Computed values

[r2SCAN+rVV10] Ti2Te3Se in P-3m1: enthalpy of formation = -0.94 eV per atom